tetragonal BaSr4Au2O8 [I4/mmm] by r²SCAN => unit cell volume 470.3 Å³, number of formula units Z 2
AlB2-type CrB2 [P6/mmm] by PBEsol => unit-cell volume (3 atoms) 22.41 Å³
tetragonal K2CdGeTe4 [I-42m] by r²SCAN => conventional cell volume (Z = 2) 544.5 Å³
orthorhombic C3H5N3O8 [Cmc21] by MACE-MPA-0+D3(BJ) (machine-learned potential) => cell volume 829.8 Å³, number of formula units Z 4
monoclinic Fr8Hg2AsP3 [Pm] by PBEsol (remark: doubtful: it relaxed to a cell whose proportions differ from the given one's by over 8%) => cell volume V 635.8 Å³, number of formula units Z 1
cubic RuZnGa2 [Fm-3m] by r²SCAN => volume of the conventional unit cell 225.6 Å³, number of atoms in the cell 16, volume per atom 14.10 Å³
CrP4 [Immm] by HSE06 (remark: doubtful: it relaxed to a cell whose proportions differ from the given one's by over 8%) => volume of the unit cell 212.8 Å³, number of formula units Z 2
orthorhombic ScAu2Al [Cmcm] by r²SCAN => cell volume 290.7 Å³, number of formula units Z 4
hexagonal CuSn6Sb2 [P-62m] by PBEsol => conventional cell volume 226.8 Å³, number of atoms in the cell 9
orthorhombic SrMg2Ti2O7 [Imm2] by r²SCAN => cell volume 266.2 Å³, number of atoms in the cell 24
orthorhombic AlNbO4 (aluminium niobate) [Cmc21] by r2SCAN+rVV10 => unit-cell volume (Z = 4) 283.5 Å³
rhombohedral Ca3Pb2Bi2O12 [R-3] by r²SCAN => unit cell volume (hexagonal axes) 819.1 Å³, number of formula units Z 3, volume per atom 14.37 Å³
orthorhombic ordered In0.8Al0.2P [Imm2] by PET-OMAD-S (machine-learned potential) => unit cell volume 486.0 Å³, number of atoms in the cell 20
1T-zirconium(IV) sulfide by LDA => unit cell volume (Z = 1) 63.27 Å³
gamma titanium monoaluminide by PW91 => unit-cell volume (2 atoms) 32.70 Å³, volume per atom 16.35 Å³
hexagonal HfTe2 (hafnium(IV) telluride) [P63mc] by optB88-vdW => unit cell volume (6 atoms) 193.0 Å³
triclinic Ta3Nb8Pt2 [P-1] by r²SCAN => unit cell volume (Z = 1) 226.6 Å³, volume per atom 17.43 Å³
La2Y2PtCu3 [Pmm2] by r²SCAN => cell volume (Z = 1) 187.9 Å³
triclinic MoO3 (molybdic oxide) [P-1] by r2SCAN+rVV10 => unit-cell volume (56 atoms) 719.6 Å³
monoclinic Cd4S3Se [Cm] by r²SCAN => unit cell volume 420.8 Å³, number of formula units Z 2, volume per atom 26.30 Å³
tetragonal TaVGe [P4/nmm] by HSE06 => unit cell volume 90.50 Å³, number of formula units Z 2
tetragonal BaSn2BrF5 [P4/nmm] by r²SCAN => unit-cell volume 328.7 Å³, number of formula units Z 2
rhombohedral Ca2Zn17 [R-3m] by r²SCAN => volume of the unit cell (hexagonal axes) 900.6 Å³, number of formula units Z 3, volume per atom 15.80 Å³
tetragonal GdPdAuSi2 [I-4m2] by r²SCAN => volume of the conventional unit cell (Z = 2) 177.8 Å³, volume per atom 17.78 Å³